Simulation summary

* BaSr2MgO in P4/mmm: r2SCAN+rVV10 ε1 at 633 nm -0.42, ε2 at 633 nm 6.7
* InPtRu₂Sc₄ in R3̄m, no. 166: r2SCAN ε1 at 633 nm -0.53, ε2 at 633 nm 11
* RuNdSi in P4/nmm, no. 129: r2SCAN ε1 at 633 nm 7.8, ε2 at 633 nm 14
* VNbCAs in P6₃mc, no. 186: r2SCAN ε1 at 633 nm -0.48, ε2 at 633 nm 22
* Sn₂Pt₇Sr₃ in R3̄m, no. 166: r2SCAN ε1 at 633 nm -7.3, ε2 at 633 nm 16
* LaMgRh4 in F-43m: r2SCAN ε1 at 633 nm -9.3, ε2 at 633 nm 20
* Ni₂Fe₅ in I4/mmm, no. 139: r2SCAN ε1 at 633 nm -5.3, ε2 at 633 nm 23
* CaRh2IrGa4 in R-3m: r2SCAN ε1 at 633 nm 3.1, ε2 at 633 nm 20
* Ga₂Cu₄Y₂Ca in C2/m, no. 12: r2SCAN ε1 at 633 nm -10, ε2 at 633 nm 15
* Cu₅Pt₆Ge in Cmmm, no. 65: r2SCAN ε1 at 633 nm -3.9, ε2 at 633 nm 20
* Pd₃Ni₂Ti in Cmmm, no. 65: r2SCAN ε1 at 633 nm -1.9, ε2 at 633 nm 35
* Al₃Cu₁₂Ge in P4/mmm, no. 123: r2SCAN ε1 at 633 nm -13, ε2 at 633 nm 6.0